Calculated properties

Compound & Symmetry & lab value & Method & Result \\
\hline
MoYBa$_{2}$O$_{6}$ & Fm$\bar{3}$m & - & time-dependent r²SCAN & TDDFT principal electron energy-loss peak position 26.4 eV \\
ZrS$_{2}$ & R$\bar{3}$m & ZrS2 (P-3m1): band gap 1.68 eV (n-type) & rev-vdW-DF2 & computed E$_{gap}$ 0.67 eV \\